GaAs(100) with a Mg₂SiO₄(101) overlayer by r2SCAN+rVV10 with HSE06 band edges => VBO (Mg₂SiO₄ relative to GaAs) -3.45 eV, CBO (Mg₂SiO₄ relative to GaAs) 2.02 eV
Zn₅SeS₄ (I4̄m2, no. 119) by AMSET without the carriers' screening of phonons (r2SCAN's bands fitted to HSE06's, with spin-orbit coupling) => μ_n at 900 K from AMSET 52 cm² V⁻¹ s⁻¹, (S²σ)_max (n-type, T = 900 K, AMSET) 4.6 μW/(cm K²), n-type Seebeck coefficient S (10¹⁹ cm⁻³, 900 K, AMSET) -232 uV/K, zT_max (n-type, 900 K, assumed κ_lat) 0.32, AMSET electron mobility along the second-best axis at 900 K 53 cm² V⁻¹ s⁻¹, polar optical phonon scattering rate of electrons in the pure crystal at 900 K 151.4 per ps
La6Ru2Zn (C2/m) by r2SCAN => average Bader volume of La 27.4 Å^3, average Bader volume of Ru 26.4 Å^3, average Bader volume of Zn 35.8 Å^3
TiZr₂S₆ (C2/m, no. 12) by r2SCAN+rVV10 => atomic volume 21.7 Å3/atom
GaPdCaGe₂ (I4mm, no. 107) by r2SCAN => bulk elastic modulus 81 GPa
Cs2CuAgPo2 (P-4m2) by r2SCAN => ρ 6.427 g/cm3, mean distance to the closest neighbouring atom 3.224 Å, mean bond length at the Ag site for 4-fold coordination 2.943 Å, mean bond length at the Cu site for 4-fold coordination 2.943 Å
NbNi7 (P-6m2), Cu substituting for Ni (site 3 of 3), 1 in 21 by HSE06 => substitutional energy 0.08 eV
CsScAsO₄F (Pna2₁, no. 33) by HSEsol => ΔH_f -2.62 eV atom⁻¹
Al₂₀InGd₁₁O₄₈ (F222, no. 22) by r2SCAN => bulk elastic modulus 184 GPa
Ta₅B₆ (Cmmm, no. 65), at 600 K by r2SCAN => 100 × F_cubic/F_harmonic at classical thermal displacements 14, 4ph percentage of the scattering rate of heat-carrying modes 7, percent of lattice heat conduction due to interband phonon tunneling 2
SnPd₇P₂ (I4/mmm, no. 139) by r2SCAN => electric field gradient V_zz at Sn 0.41 ×10²¹ V/m², electric field gradient asymmetry η at the tin nucleus 0.00, electric field gradient V_zz at P 0.49 ×10²¹ V/m², electric field gradient asymmetry η at the phosphorus nucleus 0.00
C₂H₈CdI₂N₄Se₂ (P2₁/c, no. 14) by r2SCAN+D3(BJ) => atomic volume 16.2 Å3/atom